DFT results

At the rev-vdW-DF2 level, Ti4Ni2O (space group #227) shows a Ti spin moment of 0.06 μB and a Ni spin moment of 0.05 μB.